Calculated properties

At the vdW-DF2 level, Pb4Ga4GeS12 [P-421c] shows a conventional cell volume (Z = 2) of 1116 Å³. At the MACE-MPA-0 (machine-learned potential) level, In3Ga3Al2N8 [Pm] shows a cell volume V (16 atoms) of 205.3 Å³ and a volume per atom of 12.83 Å³.